Calculated properties

Formula, Space group, System, Functional, Remark, Result
Ca2CuAu3Al4, P-4m2, -, DFT (r2SCAN), -, density of states at the Fermi energy including spin-orbit interaction 0.41 per eV per atom
C22H30FeO4, #2, -, r²SCAN+rVV10, -, bulk modulus B0 11 GPa
potassium aluminum bromide (KAl2Br7), #14, -, r²SCAN+rVV10, -, second-order elastic constant C46 -0.9 GPa
hafnium aluminum nitride (Hf7AlN2), #225, lattice fixed to that of Ti7AlN2, DFT (r2SCAN), -, mean NN distance 2.240 Å; average first-shell bond length around the Hf site 2.497 Å
TmIn3(111) (Pm-3m) grown on BN(0001) (P6_3/mmc), -, -, r²SCAN+rVV10, this method failed a lab check: work of separation, work of interfacial separation 0.336 J/m²
Rh2HfGa, P4/mmm, -, DFT (r2SCAN), -, density of states at the Fermi energy including spin-orbit interaction 0.36 per eV per atom
a-ZrO2–LuMo interface, -, -, r²SCAN with HSE06 band edges, a learned potential made the glass; doubtful, Schottky barrier height for holes 4.34 eV
MnIr3, Pm-3m, -, DFT-LDA, -, electronic density of states near the Fermi level (within about 0.2 eV) 0.919 states/eV per atom; mean Fermi velocity ⟨vF⟩ 4.618 10⁵ m/s; DOS spin polarization near EF 17.38 %; max. atomic spin moment ms 1.857 Bohr magnetons
In2AlNSb2, P3m1, -, HSEsol, -, average volume per atom 25.0 A^3/atom
HfZrCo2Zn intermetallic, #44, -, DFT-LDA, doubtful: it includes the strain energy of another functional's geometry, formation energy from the elements -0.42 eV/atom
YCoSn intermetallic, #62, -, DFT (r2SCAN), -, G-modulus 51.2 GPa; Young's modulus of elasticity 126 GPa; Poisson's ratio ν 0.23; volumetric mass density 7.00 g/cm^3; K 77.1 GPa; universal anisotropy index (5G_V/GR + KV/KR − 6) 0.25
CeRh intermetallic, #63, -, DFT (r2SCAN), -, net spin moment 0.15 μ_B/atom
Hf2TaPt6 intermetallic, #63, (001) face, DFT (r2SCAN), -, workfunction 4.55 eV
strontium aluminum antimonide (Sr3AlSb3), #64, "missing Sb atom (v_Sb), 16g (0.16, 0.21, 0.62), in the defect's most favourable growth limit", r²SCAN+rVV10 with HSE06 band edges, further charges may be stable, E_form (EF at midgap) 1.71 eV
Cd2(OH)3Cl, #62, -, DFT (r2SCAN), -, n-type DOS effective mass 0.38 m_0; 300 K effective density of conduction-band states NC 5.9e+18 cm⁻³; E_CB2 − E_CB1 1.90 eV; hole effective mass 2.6 m_0; density-of-states mass md* for holes 2.6 m_0; valence band effective density of states Nv at 300 K 1.1e+20 cm⁻³
Pd7Pt3 intermetallic, #12, -, DFT (r2SCAN), -, "ωp 5.82 eV; root-mean-square Fermi velocity 3.66 ×10⁵ m/s; ρλ 6.64 ×10⁻¹⁶ Ω m²; minimum plasma frequency 5.67 eV; ωp,max 5.95 eV; product of bulk resistivity and mean free path (ρ0λ) along the optimal axis 6.40 ×10⁻¹⁶ Ω m²"
Pd2Si/GaP(110) Schottky junction, -, -, DFT (r2SCAN), -, interface energy 1.20 J/m²
ReIn intermetallic, #191, lattice fixed to that of MnIn, hybrid DFT (HSE06), without LO-TO splitting, ω_max(Γ) 185 cm⁻¹
zirconium selenide (Zr2Se), #194, -, GFN1-xTB (tight binding), doubtful: it relaxed to a cell whose proportions differ from the given one's by over 8%, min. optical phonon freq. at Γ (imag. as negative) 38.01 cm⁻¹
indium gallium zinc oxide (InGaZnO4), #10, "Li–vacancy defect pair (Li_Zn–v_Ga), alloy with ordered site occupancy", DFT (r2SCAN), Li_Zn–v_Ga(0) can rearrange into a lower defect; Li_Zn–v_Ga can rearrange into a lower defect; the host may rearrange around v_Ga(0); v_Ga can rearrange into a lower defect, "binding energy (Li_Zn⁰ + v_Ga⁰ -> (Li_Zn-v_Ga)⁰, energy cost of separating the pair) 1.12 eV"
ordered Cd0.5Zn0.5Se, #122, mobile holes (h⁺), r²SCAN with spin–orbit coupling, -, "(PF/τ)_max (600 K, abs(S) ≥ 100 μV/K) 25 ×10¹⁰ W/(m K² s)"
Na2FeAlMo2O10, #1, -, r²SCAN+U, -, G-modulus 32 GPa; Young's modulus of elasticity 85 GPa
francium rubidium fluoride (FrRb5F6), #12, -, DFT (r2SCAN), -, electron effective mass 0.45 m_0
strontium zinc tin oxide (Sr2ZnSnO5), #36, -, DFT (r2SCAN), -, powder d_eff 0.54 pm/V; max. d_SHG (all polarizations parallel) 0.79 pm/V; Miller's delta 0.023 pm/V